Simulation summary

UAsTe in P4/nmm | r2SCAN+rVV10 | U 6d electron count per atom (filled states): 2.5 | U 5f electron count per atom (filled states): 3.0 | occupied U 5f band center relative to the Fermi level: -0.49 eV | As 4s electron count per atom (filled states): 1.6 | occupied As 4s band center relative to the Fermi level: -10.55 eV | As 4p electron count per atom (filled states): 3.3
sodium strontium chloride (Na4SrCl6) in #63 | r2SCAN | electron effective mass along [100]: 0.42 m₀ | m_e*[001]: 0.57 m₀ | conduction-band effective mass along b: 0.59 m₀